First-principles data

Task: estimate the r²SCAN result for La2N2Te (#15).
Answer: Fröhlich coupling constant α for electrons 0.912, electron polaron binding energy E_p 33 meV, electron polaron effective mass 0.54 m_0, hole Fröhlich coupling constant 1.34, hole polaron binding energy 49 meV and average longitudinal optical (LO) phonon energy 36 meV

Q: What does r2SCAN+rVV10 give for neutral V(Se) in Th3P4-type La3Se4 (selenium-rich environment)?
A: The unrelaxed defect formation energy is 4.41 eV.